orthorhombic BaAu₂SiTe₄ in I222 by r2SCAN+rVV10 -> average second-order on-site IFC of Ba atoms 42 N/m, average second-order on-site IFC of Au atoms 82 N/m, average second-order on-site IFC of Si atoms 181 N/m, average second-order on-site IFC of Te atoms 110 N/m
A15 Nb₃Te by r²SCAN -> TCR at 300 K 0.37 % per K, specific electrical resistance at 77 K 4.9 μΩ cm, 8 nm wire resistivity at 300 K along the best of three axes 51 μΩ cm, current-weighted carrier mean free path ℓ (300 K) 4.0 nm, τ_Drude (300 K) 6.8 fs, electronic part of the thermal conductivity at 300 K derived from the electrical resistivity via the W–F law 22 W/m·K
tetragonal ScTiPd₄Al₂ in P4/mmm by r²SCAN (remark: metallic, and in good metals electrons carry most of the heat) -> bulk-to-shear modulus ratio 3.46, P-wave velocity VP 5.29 km s⁻¹, transverse sound velocity 2.42 km s⁻¹, average speed of sound 2.72 km s⁻¹, Debye temperature 326 K, minimum lattice thermal conductivity 0.91 W/m·K
tetragonal Cs₂MnCl₅ in I4mm by r2SCAN+U+rVV10 -> mean Mn spin magnetic moment including the spin polarization it induces 4 Bohr magnetons